Calculated properties

We ran r2SCAN meta-GGA on Cd3Mg2Se3TeS (space group Cm) and found that its conduction-band effective mass is 0.16 m_0.
When Ta(PO$_4$)$_2$ (space group Pnma, no. 62) is calculated with r2SCAN meta-GGA, the conduction-band effective mass is 3.00 m_0.
We ran EV93 on InCdBiBr$_6$ (space group P312, no. 149) and found that its conduction-band effective mass is 1.16 m_0.
We ran r2SCAN+rVV10 on C4H9B5La2O15 (space group Cc) and found that its conduction-band effective mass is 14.00 m_0.
We ran r2SCAN+rVV10 on SrCuCrTe$_3$ (space group P2$_1$/m, no. 11) and found that its conduction-band effective mass is 2.00 m_0.
When Rb$_3$Ce$_2$TbS$_6$ (space group C2/m, no. 12) is calculated with r2SCAN+rVV10, the conduction-band effective mass is 1.00 m_0.
When Sr$_6$Ir(CN$_2$)$_2$N$_3$ (space group P2$_1$2$_1$2, no. 18) is calculated with r2SCAN meta-GGA, the conduction-band effective mass is 8.40 m_0.
We ran r2SCAN+rVV10 on BaSrMgAsP (space group Cmc21) and found that its conduction-band effective mass is 0.40 m_0.
When Y$_2$SeSF$_2$ (space group P2/m, no. 10) (1 + 1 superlattice) is calculated with r2SCAN meta-GGA, the conduction-band effective mass is 0.76 m_0.
We ran r2SCAN meta-GGA on Rb4AgF5 (space group I4) and found that its conduction-band effective mass is 0.59 m_0.
When Ni$_3$TiSb$_2$(PO$_4$)$_6$ (space group R3, no. 146) is calculated with r2SCAN+U, the conduction-band effective mass is 2.10 m_0.
We ran r2SCAN+rVV10 on Fr$_4$O$_5$Te (space group I4, no. 79) and found that its conduction-band effective mass is 0.36 m_0.
When Mg$_2$CdTeSe$_2$ (space group Cc, no. 9) is calculated with GGA-PBEsol, the conduction-band effective mass is 0.15 m_0.
We ran r2SCAN+rVV10 on SnAs4Te7 (space group P-3m1) and found that its conduction-band effective mass is 0.19 m_0.
We ran r2SCAN+U on CaLa$_2$CrO$_6$ (space group P$\bar{1}$, no. 2) and found that its conduction-band effective mass is 2.30 m_0.
When Ca$_2$AlGeP (space group P2$_1$/m, no. 11) is calculated with r2SCAN meta-GGA, the conduction-band effective mass is 0.29 m_0.
When CsKS (space group F$\bar{4}$3m, no. 216) is calculated with GGA-PBEsol, the conduction-band effective mass is 0.35 m_0.
We ran r2SCAN+U on TlInUCl6 (space group P-31c) and found that its conduction-band effective mass is 37.00 m_0.
We ran GGA-PBEsol on Li2Ba2PAs (space group P-6m2) (remark: doubtful) and found that its conduction-band effective mass is 0.38 m_0.
When KTiSnCl$_6$ (space group C2/c, no. 15) is calculated with r2SCAN+U+rVV10, the conduction-band effective mass is 17.00 m_0.
We ran GGA-PBEsol on TaCaNO2 (space group P4mm, #99) and found that its conduction-band effective mass is 0.53 m_0.
We ran GGA-PBEsol on Sr3Al2O6 (space group I4/mmm) (+2.4% biaxial strain in the (100) plane) and found that its conduction-band effective mass is 0.52 m_0.
When K$_2$AgAuSe$_2$ (space group C2/m, no. 12) is calculated with r2SCAN+D3(BJ) (remark: doubtful), the conduction-band effective mass is 0.43 m_0.
When LiMnIn$_2$Br$_5$ (space group Cmc2$_1$, no. 36) is calculated with r2SCAN+U+rVV10, the conduction-band effective mass is 0.58 m_0.